Computed values

rhombohedral Y2In2Al3GaO12 (space group R3); SevenNet-l3i5+D3(BJ) (machine-learned potential); unit cell volume (hexagonal axes) 671.6 Å³; number of atoms in the cell 60
tetragonal Y2Ta2O5N2 (space group I4122); r2SCAN; unit cell volume (44 atoms) 557.0 Å³; volume per atom 12.66 Å³
tetragonal ZnPbO2 (space group P4mm); rev-vdW-DF2; unit cell volume (4 atoms) 65.46 Å³
Ta9Nb3In5C8 (space group Pmm2); PBEsol; unit cell volume (50 atoms) 710.5 Å³
CaFeMnP2 (space group I-4m2); HSE06; unit cell volume 145.6 Å³; number of atoms in the cell 10
B2 YRh (space group Pm-3m); PBEsol; unit cell volume (2 atoms) 38.74 Å³
TiPd5Hg2 (space group I4/mmm); r2SCAN; unit cell volume 259.2 Å³; number of formula units Z 2
rhombohedral PbSnZn2Se4 (space group R3m); PET-OMat-S (machine-learned potential) (remark: doubtful: it relaxed to a cell whose proportions differ from the given one's by over 8%); unit cell volume (hexagonal axes, 24 atoms) 669.5 Å³; volume per atom 27.90 Å³